Simulation summary

Ag₃Fe (space group Fm-3m, No. 225) | EAM (force field) | unit cell volume (Z = 4): 255.9 Å³
rock-salt rubidium hydride (space group Fm-3m, No. 225) | PET-OMAD-S (machine-learned potential) | unit cell volume: 208.9 Å³ | number of formula units Z: 4 | volume per atom: 26.11 Å³
MgAl2S4 (space group Fd-3m) | PBEsol | unit cell volume (Z = 8): 1046 Å³
Mg₂CdAu₃Zn₂ (space group Immm, No. 71) | HSE06 | unit cell volume: 280.1 Å³ | number of atoms in the cell: 16
HSe (space group P4₁2₁2, No. 92) | LDA | unit cell volume: 255.9 Å³ | number of atoms in the cell: 16 | volume per atom: 15.99 Å³
U₂Mo (space group Fmmm, No. 69) | r2SCAN | unit cell volume: 226.1 Å³ | number of formula units Z: 4
AlBAs₂ (space group P-4m2, No. 115) | PBE | unit cell volume (4 atoms): 74.20 Å³
ordered Zn₀.₅Cd₀.₅O (space group P4/mmm, No. 123) | SCAN | unit cell volume: 46.40 Å³ | number of atoms in the cell: 4 | volume per atom: 11.60 Å³